fluorite-type CoSi₂ / PET-OMAD-S (machine-learned potential) / coefficient of linear expansion at 300 K averaged over the three principal axes: 6.425 ×10⁻⁶ K⁻¹ / Grüneisen coefficient at a temperature of 300 K: 1.341 / Cp at 300 K: 63.69 J/(mol K) / entropy at 298.15 K: 59.34 J/(mol K) [experiment: linear thermal expansion coefficient = 10.04 10⁻⁶/K, heat capacity = 65.47 J/(mol K) (298.15 K), standard entropy = 15.3 cal/(mol K) (CaF2 type, 298 K)]